{"formula": "HfPtScZn", "sg": "No. 216", "xc": "r2SCAN meta-GGA", "hull distance [meV/atom]": 102, "cohesion energy [eV/atom]": 5.12, "density of states at the Fermi level [per eV per atom]": 0.83, "unenhanced Sommerfeld coefficient γ [mJ/(mol K²)]": 7.80, "theoretical density [g/cc]": 11.14, "E_form (SOC) [eV/atom]": -0.731}
{"formula": "Co2Ni4Pd3", "sg": "No. 12", "xc": "r2SCAN meta-GGA", "hull distance [meV/atom]": 63, "cohesion energy [eV/atom]": 4.44, "density of states at the Fermi level [per eV per atom]": 0.86, "unenhanced Sommerfeld coefficient γ [mJ/(mol K²)]": 18.27, "theoretical density [g/cc]": 10.17}
{"formula": "MgPdSn", "sg": "No. 62", "xc": "r2SCAN meta-GGA", "hull distance [meV/atom]": 88, "cohesion energy [eV/atom]": 3.49, "density of states at the Fermi level [per eV per atom]": 0.28, "unenhanced Sommerfeld coefficient γ [mJ/(mol K²)]": 1.98, "theoretical density [g/cc]": 6.85, "E_form (SOC) [eV/atom]": -0.459}
{"formula": "GaPdY2", "sg": "No. 123", "xc": "r2SCAN meta-GGA", "hull distance [meV/atom]": 71, "cohesion energy [eV/atom]": 4.57, "density of states at the Fermi level [per eV per atom]": 0.54, "unenhanced Sommerfeld coefficient γ [mJ/(mol K²)]": 5.12, "theoretical density [g/cc]": 6.64}
{"formula": "In6Mg10Zn", "sg": "No. 162", "xc": "r2SCAN meta-GGA", "hull distance [meV/atom]": 62, "cohesion energy [eV/atom]": 2.01, "density of states at the Fermi level [per eV per atom]": 0.41, "unenhanced Sommerfeld coefficient γ [mJ/(mol K²)]": 16.7, "theoretical density [g/cc]": 4.28}
{"formula": "B2GeNi6", "sg": "No. 71", "xc": "r2SCAN meta-GGA", "hull distance [meV/atom]": 45, "cohesion energy [eV/atom]": 5.15, "density of states at the Fermi level [per eV per atom]": 0.55, "unenhanced Sommerfeld coefficient γ [mJ/(mol K²)]": 11.70, "theoretical density [g/cc]": 8.53}
{"formula": "Ca2Cu4GeP3", "sg": "No. 115", "xc": "r2SCAN meta-GGA", "hull distance [meV/atom]": 43, "cohesion energy [eV/atom]": 3.98, "density of states at the Fermi level [per eV per atom]": 0.31, "unenhanced Sommerfeld coefficient γ [mJ/(mol K²)]": 7.2, "theoretical density [g/cc]": 5.19}
{"formula": "Ca2RhSn8", "sg": "No. 123", "xc": "r2SCAN meta-GGA", "hull distance [meV/atom]": 68, "cohesion energy [eV/atom]": 3.59, "density of states at the Fermi level [per eV per atom]": 0.25, "unenhanced Sommerfeld coefficient γ [mJ/(mol K²)]": 6.6, "theoretical density [g/cc]": 6.81, "E_form (SOC) [eV/atom]": -0.341}